First-principles data

formula & space group & functional & electric field gradient V$_{zz}$ at Rb [×10²¹ V/m²] & rubidium electric field gradient (EFG) asymmetry parameter & magnitude of e²qQ/h at the Rb site [MHz] & highest-frequency Rb NQR line [MHz] & electric field gradient V$_{zz}$ at N [×10²¹ V/m²] & nitrogen electric field gradient (EFG) asymmetry parameter \\
\hline
NH$_{4}$RbBr$_{2}$ & I4$_{1}$/amd & DFT-r2SCAN & 1.47 & 0.00 & 4.74 & 2.37 & -0.26 & 0.00 \\